Calculated properties

Compound & Symmetry & Method & Unit-cell volume [Å³] & Number of atoms in the cell \\
\hline
Ca$_{3}$Al$_{3}$Si$_{2}$TaO$_{14}$ & P321, #150 & r2SCAN & 273.5 & 23 \\